Within vdW-DF, tetragonal Ge1 La1 Mn2 Si1 [I4mm] (remark: other calculations of this phase find no net moment) is found to have a total spin moment per formula unit of 4.09 μB.
Within r2SCAN meta-GGA, monoclinic Al2 Co1 Pt1 [P2<sub>1</sub>] (remark: another spin order may be lower) is found to have a magnetic moment per formula unit of 1.07 μB.
Within DFT (PBEsol), hexagonal Al1 Cr4 N3 [P6<sub>3</sub>/mmc] (remark: another spin order may be lower) is found to have a magnetic moment per formula unit of 6.01 μB.
Within DFT (PBE), orthorhombic Cs2 Mn3 S4 [Ibam] is found to have a total spin moment of 0.00 μB per formula unit.
orthorhombic Cu1 O2 S1 Si1 [Pmc2<sub>1</sub>] was studied in r2SCAN+D3(BJ), where its magnetic moment per formula unit equals 0.4 μB.
orthorhombic Cr2 Nb1 O8 Ta1 [Imm2] was studied in PBE+rVV10L+U (remark: other calculations of this phase find no net moment), where its magnetic moment equals 6.0 μB per formula unit.
Within r2SCAN meta-GGA, orthorhombic Cu3 O5 Si1 [Cmmm] is found to have a magnetic moment of 0.00 μB/formula unit.
Within r2SCAN meta-GGA, orthorhombic Be5 Ge2 N10 Si3 [Pna2<sub>1</sub>] is found to have a magnetic moment of 0.00 μB per formula unit.
parawollastonite (CaSiO<sub>3</sub>) was studied in r2SCAN meta-GGA, where its magnetic moment per formula unit equals 0.00 μB.
Within BEEF-vdW, triclinic Li1 Na1 Ni2 O4 [P-1] (remark: another spin order may be lower) is found to have a net moment of 2.0 μB/formula unit.
monoclinic Cr2 F6 K1 [Cm] was studied in PBE+U, where its magnetic moment equals 7.00 μB/formula unit.
Within r2SCAN+rVV10, tetragonal Ba1 La2 O5 Pd1 [P4/mbm] is found to have a M<sub>tot</sub> per f.u. of 0.00 μB.